Computed values

Ga₃Ir₂Ti₃ in P6̄2m by PBEsol + spin-orbit coupling => TCR at 300 K 0.37 % per K, electrical resistivity at 77 K 12 μΩ·cm, lowest 8 nm nanowire resistivity among the three axes at 300 K 72 μΩ·cm, 300 K current-weighted mean free path of conduction electrons 4.3 nm, Drude scattering time τ at 300 K 12 fs, Wiedemann–Franz electronic thermal conductivity at 300 K 8.5 W/(m·K)
CoLuO₂ in R3̄m by r2SCAN+U shifted to the HSE06 gap => refractive index for 589 nm light polarised normal to the c axis 3.18, index of refraction for c-polarized light (589 nm) 2.20
CoGa₃Y₄ in Pmm2 by r²SCAN => elastic constant C11 81.4 GPa, elastic constant C12 60.8 GPa, elastic constant C13 50.7 GPa, elastic constant C22 118 GPa, elastic constant C23 42.1 GPa, elastic constant C33 109 GPa
P4̄m2 Ga₂AsP(001) [zincblende (100)] with a Pnma SrRuO₃(010) overlayer by r2SCAN+rVV10 (remark: this method failed a lab check: work of separation) => work of separation W_sep 2.14 J/m^2
FePt2Au in R-3m by r²SCAN => N_3d(EF) of Fe in states/(eV·Fe atom) 0.82, N_5d(EF) of Pt in states/(eV·Pt atom) 0.46, N_5d(EF) of Au in states/(eV·Au atom) 0.088
BiO₆RuSr₂ in P2₁/c by r²SCAN => absolute value of the nuclear quadrupole coupling constant of bismuth 43.2 MHz, position of the highest-frequency peak in the bismuth NQR spectrum 7.13 MHz, Vzz at the Ru nucleus 0.73 ×10²¹ V/m², ruthenium electric field gradient (EFG) asymmetry parameter 0.67, absolute value of the nuclear quadrupole coupling constant of ruthenium 8.10 MHz, position of the highest-frequency peak in the ruthenium NQR spectrum 2.26 MHz
F₆MnSrZn in P312 by r2SCAN+U => m(Mn) 4.27 μB
S₂Se₂VW in P6̄m2, 600 K by r2SCAN+rVV10 => 50% thermal conductivity accumulation frequency at 100 nm grain size 99 cm^-1, 90% thermal conductivity accumulation frequency at 100 nm grain size 145 cm^-1
h-BN in P63/mmc, +3% shear strain between [11-20] and [1-100] by r2SCAN+rVV10 => lowest zone-centre optic mode frequency (negative when imaginary) 50.34 cm^-1
olivine-type LiO₄ScSi, electron transport by r2SCAN + spin-orbit coupling => maximum power factor per unit relaxation time (PF/τ) at 300 K 14 ×10¹⁰ W/(m K² s), maximum power factor per unit relaxation time (PF/τ) at 600 K 25 ×10¹⁰ W/(m K² s), maximum power factor per unit relaxation time (PF/τ) at 900 K 28 ×10¹⁰ W/(m K² s)
Ba₄Ir₂MgO₁₂Zn in P2₁/m by r²SCAN => calculated bandgap energy 0.85 eV
H₆PdRb₂ in Fm3̄m, (001)-plane biaxial strain: +1%, cell clamped out of plane by HSE06 => calculated bandgap energy 4.54 eV